Ru2NaKO6 (C2/c, #15) by DFT (r2SCAN) (remark: not the ground state) → unit cell volume 743.4 Å³, number of formula units Z 4, volume per atom 18.58 Å³
SnZrBa4O8 (C2/m, #12) by rigid-ion Morse (force field) → cell volume 467.9 Å³, number of atoms in the cell 28